When Ba2NpPuO6 (C2/m) is calculated with r2SCAN+U, the E_form is -3.41 eV/atom.

We ran HSE06 on Pt3SnO8 (R-3m) and found that its magnetization M is 0.00 μB/atom.